Crystal & Symmetry & Functional & Result \\
\hline
GeAsS & P-3m1 & r²SCAN+D4 & unit cell volume 138.4 Å³; number of formula units Z 2 \\
SiB₅C & C2/m & DFT-r2SCAN & volume of the unit cell 246.1 Å³; number of atoms in the cell 28 \\
CuNaCl₂ & P4/mmm & DFT-PBE & unit cell volume 78.09 Å³; number of atoms in the cell 4 \\
Fe2CoAl5 & P4/mmm & DFT-r2SCAN & unit-cell volume (Z = 1) 98.24 Å³; volume per atom 12.28 Å³ \\